Calculated properties

According to SOGGA11, PbFBr (P4/nmm) (remark: doubtful: it includes the strain energy of another functional's geometry) has an energy relative to the Cmcm structure of 118.1 meV/atom.